CrIr8 (I4/mmm) by PBEsol+DMFT -> electronic specific-heat coefficient γ 20.115 mJ/(mol K²)
L12 TiPt₃ by PBEsol+DMFT -> electronic specific-heat coefficient γ 2.980 mJ/(mol K²)